| formula | space group | theory | remark | result |
|---|---|---|---|---|
| lanthanum cobalt sulfide La₈Co₂S | C2/m | DFT (r2SCAN) | - | E_form -0.38 eV/atom |
| Tb3NS3 | Pnma | DFT (r2SCAN) | - | average partial charge on terbium by Bader partitioning 1.95 e; average partial charge on nitrogen by Bader partitioning -1.75 e; average partial charge on sulfur by Bader partitioning -1.37 e |
| cesium strontium hydride Cs₂SrH₄ | I4/mmm | r²SCAN+rVV10 shifted to the HSE06 gap | - | ordinary refractive index at 589 nm 1.75; index of refraction along c at a wavelength of 589 nm 1.76 |
| barium tungsten nitride BaWN₃ | P2₁/c | DFT (r2SCAN) | - | average partial charge on barium by Bader partitioning 1.52 e; average partial charge on tungsten by Bader partitioning 2.33 e; average partial charge on nitrogen by Bader partitioning -1.28 e |
| V-Co-Ga compound VCo₅Ga₂ | I4/mmm | DFT (r2SCAN) | - | average partial charge on vanadium by Bader partitioning 1.05 e; average partial charge on cobalt by Bader partitioning -0.29 e; average partial charge on gallium by Bader partitioning 0.20 e |
| copper silver phosphide Cu₅AgP | P4/mmm | PET-OMat-S (machine-learned potential) | - | lowest ω_opt(Γ) (< 0 if imaginary) 92.23 1/cm |
| Sr-La-Al compound SrLaAl | P-4m2 | DFT (r2SCAN) | the magnetic order is undecided | largest atomic magnetic moment 0.14 μB; magnetization 0.03 T; absolute DOS spin polarization at EF 23 % |
| ZnInGa3 | I4mm | DFT (r2SCAN) | - | (ρλ)_max (worst transport axis) 16.0 ×10⁻¹⁶ Ω m² |